SCAN predicts that hexagonal Mo2SnC (P-6m2) has a cell volume V (Z = 1) of 57.56 Å³.
HISS predicts that TlScTe2 (R3m) has a unit cell volume (hexagonal axes) of 382.6 Å³ and a number of atoms in the cell of 12.
r²SCAN predicts that RbPd2Sb2 (I4/mmm) has a unit cell volume of 280.2 Å³ and a number of formula units Z of 2.
PET-OMat-S (machine-learned potential) gives orthorhombic GaAl3P2As2 (Amm2) a conventional cell volume (16 atoms) of 354.8 Å³.
PBE predicts that orthorhombic LuIrGe (Pnma) has a conventional cell volume of 217.7 Å³, a number of atoms in the cell of 12 and a volume per atom of 18.14 Å³.
r2SCAN+rVV10 predicts that PaIBr6 (C2/m) has a unit cell volume (16 atoms) of 634.2 Å³.
r²SCAN gives monoclinic HfTi5Sn2O (Cm) a unit cell volume of 299.1 Å³, a number of formula units Z of 2 and a volume per atom of 16.62 Å³.
HSE06 predicts that tetragonal BeZnSn2As4 (I-4) has a cell volume V (16 atoms) of 379.9 Å³ and a volume per atom of 23.75 Å³.
BEEF-vdW predicts that orthorhombic Na2ZnSn2S6 (Fdd2) has a cell volume V of 2360 Å³ and a number of formula units Z of 8.
r²SCAN gives trigonal Sn2Pb3Si3 (P3m1) a volume of the conventional unit cell (8 atoms) of 248.8 Å³ and a volume per atom of 31.10 Å³.
r²SCAN predicts that triclinic K2Sn4SeS7 (P1) has a unit cell volume of 424.5 Å³ and a number of atoms in the cell of 14.
r²SCAN predicts that monoclinic Ca2Ru2B2C (C2/m) has a unit cell volume (14 atoms) of 219.8 Å³ and a volume per atom of 15.70 Å³.
r²SCAN predicts that trigonal HgCdSeTe (P3m1) has a volume of the conventional unit cell of 128.7 Å³ and a number of atoms in the cell of 4.
r2SCAN+rVV10 predicts that cubic EuCl2 has a cell volume (Z = 4) of 327.6 Å³ and a volume per atom of 27.30 Å³.
r2SCAN+rVV10 gives cubic AgZn (Fd-3m) a unit-cell volume of 248.7 Å³ and a number of formula units Z of 8.
PBEsol gives orthorhombic Co6Zn2CdSi3 (Cmmm) a unit cell volume (24 atoms) of 271.6 Å³.
PET-OMat-S (machine-learned potential) gives trigonal MgRh3In2 (P-3m1) a unit cell volume (Z = 1) of 98.07 Å³ and a volume per atom of 16.35 Å³.
PBEsol predicts that monoclinic Ce2Co2Si3Ge3 (C2) has a unit cell volume of 330.2 Å³, a number of formula units Z of 2 and a volume per atom of 16.51 Å³.
r²SCAN gives monoclinic Al5AsP3Sb (Cm) a cell volume of 450.4 Å³ and a number of atoms in the cell of 20.
PBE+D3(BJ) predicts that hexagonal TaW2PtSe8 (P-6m2) has a conventional cell volume of 244.4 Å³ and a number of atoms in the cell of 12.
MACE-MPA-0 (machine-learned potential) gives HfSnO4 (I41md) a cell volume of 305.2 Å³, a number of atoms in the cell of 24 and a volume per atom of 12.72 Å³.
HSE06 gives monoclinic Sr5S4Se (C2/m) a cell volume of 562.7 Å³, a number of atoms in the cell of 20 and a volume per atom of 28.13 Å³.
PET-MAD-S 1.6 (machine-learned potential) predicts that tetragonal Sc3IrRhGe (I4/mmm) (remark: doubtful: it relaxed to a cell whose proportions differ from the given one's by over 8%) has a conventional cell volume of 416.6 Å³ and a number of formula units Z of 4.
PBEsol predicts that cubic NaBa2O6At (Fm-3m) has a unit-cell volume (Z = 4) of 605.1 Å³.